First-principles data

[PET-MAD-S 1.6 (machine-learned potential)] BeCd₂ZnSe₄ (space group R3m): elastic modulus C44 = 18.39 GPa, VRH Poisson's ratio = 0.326, v_L (polycrystal) = 3.984 km s⁻¹, aggregate shear-wave velocity V_S = 2.023 km s⁻¹, Debye temperature (elastic) = 233.2 K
[PET-OMAD-S (machine-learned potential)] SrB2C2 (space group I4/mcm): elastic modulus C44 = 57.02 GPa, VRH Poisson's ratio = 0.215, v_L (polycrystal) = 8.230 km s⁻¹, aggregate shear-wave velocity V_S = 4.961 km s⁻¹, Debye temperature (elastic) = 721.7 K
[PET-OMat-S (machine-learned potential)] VMoN₂ (space group P312): elastic modulus C44 = 265.7 GPa, VRH Poisson's ratio = 0.225, v_L (polycrystal) = 9.059 km s⁻¹, aggregate shear-wave velocity V_S = 5.398 km s⁻¹, Debye temperature (elastic) = 842.4 K
[MACE-MPA-0 (machine-learned potential)] Fe₄CoAl₂ (space group R-3m): elastic modulus C44 = 76.51 GPa, VRH Poisson's ratio = 0.263, v_L (polycrystal) = 6.291 km s⁻¹, aggregate shear-wave velocity V_S = 3.568 km s⁻¹, Debye temperature (elastic) = 517.0 K